Calculated properties

KScHf2O6 (Imm2) was studied in HSE06, where its conventional cell volume equals 254.8 Å³ and its number of atoms in the cell equals 20.

Within r²SCAN, LiAg₂VO₄ (Pmn2₁) is found to have a conventional cell volume (Z = 2) of 211.0 Å³.

Within r²SCAN, ScSbO₄ (Cmmm) is found to have a conventional cell volume of 142.3 Å³, a number of formula units Z of 2 and a volume per atom of 11.86 Å³.

copper indium oxide (CuInO₂) (P3m1) was studied in PBEsol, where its conventional cell volume (Z = 1) equals 54.49 Å³ and its volume per atom equals 13.62 Å³.

Within r²SCAN+D3(BJ), pyrochlore neodymium hafnate is found to have a conventional cell volume of 1195 Å³, a number of atoms in the cell of 88 and a volume per atom of 13.58 Å³.

CdMnTe₂ (R3m) was studied in r²SCAN+rVV10, where its conventional cell volume (hexagonal axes, 12 atoms) equals 392.8 Å³.

Within PBE, Fe₃Co₂Ni₇ (Pmmm) is found to have a conventional cell volume (Z = 1) of 132.8 Å³.

Within r²SCAN, Ca₂Ni₃As (R-3m) is found to have a conventional cell volume (hexagonal axes, 18 atoms) of 284.5 Å³ and a volume per atom of 15.80 Å³.

Y₃ScO (Pm-3m) was studied in SG4, where its conventional cell volume equals 111.4 Å³ and its number of atoms in the cell equals 5.

Within PET-MAD-S 1.6 (machine-learned potential), Ba₄SrAu₂S₇O (Cm) is found to have a conventional cell volume (30 atoms) of 792.1 Å³.

cadmium tellurate (CdTeO₄) (P2/c) was studied in r²SCAN, where its conventional cell volume (Z = 2) equals 153.2 Å³.

Within LDA, LaHTeSe (Pm) is found to have a conventional cell volume (8 atoms) of 203.3 Å³.

Within PET-OMat-S (machine-learned potential), NaCl-type neptunium arsenide is found to have a conventional cell volume of 198.1 Å³, a number of atoms in the cell of 8 and a volume per atom of 24.77 Å³.

Within PBEsol, InGa3PSb2As (Pmm2) is found to have a conventional cell volume of 209.6 Å³ and a number of atoms in the cell of 8.

Within MACE-MPA-0 (machine-learned potential), NaLi2N (I-4m2) is found to have a conventional cell volume (Z = 2) of 114.9 Å³.

Cu5Te4 (P3m1) was studied in r²SCAN, where its conventional cell volume equals 205.3 Å³ and its number of atoms in the cell equals 9.

Within PET-OMat-S (machine-learned potential), ZrMg2Ga (I4/mmm) is found to have a conventional cell volume of 165.8 Å³ and a number of formula units Z of 2.

PdAu₄Ag (F-43m) was studied in EAM (force field), where its conventional cell volume (Z = 4) equals 420.2 Å³ and its volume per atom equals 17.51 Å³.

Within r²SCANh, Cs₂Mg₃Te₄ (Ibam) is found to have a conventional cell volume of 1383 Å³ and a number of formula units Z of 4.

Within r²SCANh, LaLu6In5O18 (Cm) is found to have a conventional cell volume (60 atoms) of 830.4 Å³.

Within HSE06, V₃Nb₂Cr₂ (C2/m) is found to have a conventional cell volume of 194.2 Å³ and a number of formula units Z of 2.

Within r²SCAN, SrIr₂O₅ (Pbcm) is found to have a conventional cell volume of 377.6 Å³ and a number of atoms in the cell of 32.

Within r²SCAN, Ru₂Cu₂Zn₃Cd (Fmmm) is found to have a conventional cell volume of 438.9 Å³ and a number of formula units Z of 4.

Within LDA, B4 magnesium selenide is found to have a conventional cell volume of 103.7 Å³ and a number of atoms in the cell of 4.

Within r²SCAN+rVV10, Na2TiCl6 (P-3m1) is found to have a conventional cell volume (Z = 3) of 641.0 Å³ and a volume per atom of 23.74 Å³.

MoCuPt (I4mm) was studied in r²SCAN, where its conventional cell volume (Z = 2) equals 84.22 Å³.

Within r²SCAN, TaPt3 (P4/mmm) is found to have a conventional cell volume (4 atoms) of 63.06 Å³.

HgCd₂Te₂S (Cmc2₁) was studied in r²SCAN+rVV10, where its conventional cell volume equals 749.5 Å³ and its number of formula units Z equals 4.

Ti₂Pd (Fmmm) was studied in EAM (force field), where its conventional cell volume equals 206.0 Å³ and its number of atoms in the cell equals 12.

AgGaTe2 (I-42d) was studied in r²SCAN, where its conventional cell volume (Z = 4) equals 491.4 Å³.

Within r²SCAN, KBeB₂N₃ (R-3c) is found to have a conventional cell volume (hexagonal axes, 42 atoms) of 565.3 Å³.

TiMoC (P3m1) was studied in PET-OMat-S (machine-learned potential), where its conventional cell volume equals 38.06 Å³ and its number of formula units Z equals 1.